compound  space group  functional  Frohlich binding (hole) [meV]  Frohlich binding (electron) [meV]
Sr2Hf3O8  C2/m  DFT (r2SCAN)  368  240
BaCaGa4O8 (barium calcium gallium oxide)  Imm2, No. 44  DFT (r2SCAN)  302  112